Formula & Symmetry & Method & Result \\
\hline
Au$_6$Ga$_2$Ge & C2/m & r²SCAN & average QTAIM charge of Au -0.31 e; average QTAIM charge of Ga 0.74 e; average QTAIM charge of Ge 0.38 e \\
Mn$_6$N$_5$ & C2/m & r²SCAN & formation enthalpy -0.6 eV per atom \\